Simulation summary

When Dy3Au3Sb4 in I-43d is calculated with r2SCAN, the elastic constant (C11) is 145 GPa, the elastic constant (C12) is 60.4 GPa and the elastic constant (C44) is 44.9 GPa.
We ran r²SCAN+rVV10 on the (11-1) surface of K3BAs2 in C2/c (ending in K over As, from the bulk band edges) and found that its surface electron affinity is 1.36 eV.
When Ba3PdAl10O20 in C2/m is calculated with r2SCAN (remark: without LO-TO splitting), the highest zone-center phonon frequency is 938 cm-1.
When 1L-MoSe₂ supported on Sb (0001) is calculated with r²SCAN+rVV10, the unrelaxed work of separation is 0.266 J/m², the spacing is 3.47 Å, the work function of the contact is 4.23 eV and the change of vacuum level on adding the sheet is -0.0182 eV.
When MgRuSi in Pnma is calculated with r2SCAN, the wavelength (dip in reflectance) is 400 nm and the reflectance (dip in reflectance) is 41 %.
We ran r²SCAN+rVV10 on P4₂/mnm IrO₂ (101) on top of Fm3̄m Li₂Te (111), fit 4 (remark: this method failed a lab check: work of separation) and found that its work of separation is 1.40 J/m².
We ran HSE06+D3(BJ) on C2I4O2Pt2 in C2/c (at 4 GPa) and found that its mean electron effective mass is 0.81 m_e.
When SrScAl₄ in F4̄3m is calculated with r2SCAN, the shear modulus is 45.2 GPa, the Young's modulus is 111 GPa, the Poisson ratio is 0.23, the density is 3.23 g/cm³, the hydrostatic bulk modulus is 69.2 GPa and the universal anisotropy index is 0.01.
When Zn16OsSi15N32 in P1 is calculated with r²SCANh, the calculated band gap is 2.13 eV.
We ran HSE06 on SiB2O5 in P21 and found that its calculated least direct gap is 8.22 eV and its density is 2.81 g/cm³.
We ran HSE06 on the (101) surface of Cd2Zn2TeSe3 in C2 (ending in ZnSe over Cd2TeSe, from the bulk band edges) and found that its surface electron affinity is 4.29 eV.
When the crystalline Ta₃WC₄–amorphous Al₂O₃ interface, with 4.5 interfacial O atoms per nm² is calculated with r2SCAN (remark: a learned potential made the glass), the work function of the parted electrode is 6.571 eV.